Simulation summary

Calculations on TiPtIn (P63/mmc) with PBEsol+DMFT yield a Sommerfeld coefficient γ of 6.000 mJ/(mol K²). Calculations on Mg2SSe (I-42d, no. 122) with PBEsol yield a lowest optical phonon frequency at Γ (imaginary shown as negative) of 86.10 1/cm, an average linear CTE at room temperature of 4.211 ppm/K, a mean Gruneisen parameter ⟨γ⟩ (300 K) of 0.436, a C_p(300 K) of 90.04 J/(mol K) and an absolute entropy at 298.15 K of 118.60 J/(mol K). With r2SCAN, we obtain for L12 FeNi3 (Pm-3m, no. 221) a phonon entropy at 50 K of 3.6 J/(mol K), a phonon entropy at 100 K of 24.0 J/(mol K), a phonon entropy at 200 K of 70.8 J/(mol K), a phonon entropy at 298 K of 105.6 J/(mol K), a phonon entropy at 600 K of 172.0 J/(mol K) and a phonon entropy at 1000 K of 222.0 J/(mol K). Calculations on Ba4ZnBi8 (Pmm2, no. 25) with r²SCAN+rVV10 yield an energy above the ground-state hull of 46 meV per atom, a cohesive energy of 3.09 eV atom⁻¹, a density of states at the Fermi energy of 0.32 per eV per atom, a band value of the electronic specific heat coefficient of 9.9 mJ/(mol K²), a density of 8.36 g/cm³ and a formation energy with SOC of -0.720 eV atom⁻¹. Calculations on GdBi2O4Br (P4/mmm) with r2SCAN yield a phonon entropy at 50 K of 30.4 J/(mol K), a phonon entropy at 100 K of 81.6 J/(mol K), a phonon entropy at 200 K of 167.2 J/(mol K), a phonon entropy at 298 K of 231.2 J/(mol K), a phonon entropy at 600 K of 360.0 J/(mol K) and a phonon entropy at 1000 K of 459.2 J/(mol K). Calculations on Ti3FeIr2 (P4/mmm) with PBEsol+DMFT yield a Sommerfeld coefficient γ of 11.946 mJ/(mol K²). Calculations on Th3Ni5 (P-62m, no. 189) with r2SCAN yield an energy above the ground-state hull of 1 meV per atom, a cohesive energy of 5.54 eV atom⁻¹, a density of states at the Fermi energy of 0.57 per eV per atom, a band value of the electronic specific heat coefficient of 10.72 mJ/(mol K²), a density of 11.21 g/cm³ and a formation energy with SOC of -0.432 eV atom⁻¹. With r2SCAN, we obtain for MoMnFe (R-3m) an energy above the ground-state hull of 149 meV per atom, a cohesive energy of 4.36 eV atom⁻¹, a density of states at the Fermi energy of 0.84 per eV per atom, a band value of the electronic specific heat coefficient of 5.97 mJ/(mol K²) and a density of 8.89 g/cm³.